Compound, Space group, System, Method, Bulk modulus B [GPa]
ZrMnFeP2, I-4m2, -, r2SCAN, 213
ScSbO3, P-31c, -, r2SCAN, 29
monoclinic Li₂HfMoO₆, Pc, -, r2SCAN, 89
orthorhombic CuTiSn₂S₅, Cmc2₁, -, r2SCAN+rVV10, 34
YCr6Sn2Ge4, P6/mmm, -, PBEsol, 168
CoNi3Se2S2, Cmm2, 1 + 1 superlattice, PET-OMat-S (machine-learned potential), 39
orthorhombic BaSnZnSb₂, Cmc2₁, -, PBEsol, 37
trigonal Sc₂Pt₃In, P-3m1, -, r2SCAN, 152